Calculated properties

crystal; theory; remark; ΦBn [eV]; ΦBp [eV]; measured
fcc Au(111)/zinc-blende ZnTe(110) interface; r2SCAN+rVV10 with HSE06 band edges; this method failed a lab check: a barrier's change between two metals on one substrate; 1.24; 0.792; Au on ZnTe: Schottky barrier for holes 0.65 eV